{"formula": "Hf6ZnGa2", "sg": "P-62m", "xc": "r2SCAN", "average interband contribution to Im(ε) in the 800–2500 nm range": 21}
{"formula": "Cu2ZnSnSeTe3", "sg": "Cm", "case": "+3% biaxial strain in the (001) plane", "xc": "HSE06", "remark": "doubtful", "calculated electronic band gap [eV]": 0.44}
{"formula": "cubic ScSe(100)/tetragonal TeO2(100)", "xc": "r2SCAN+rVV10", "shortest distance across the interface [Å]": 1.83, "interface dipole [eV]": -0.52}
{"formula": "SrCo2(PO4)2·2H2O", "sg": "C2/m", "xc": "r2SCAN+U", "per-atom electron population of the occupied O(2p) states": 5.1, "centroid of the occupied O 2p PDOS (E_VBM = 0) [eV]": -3.87}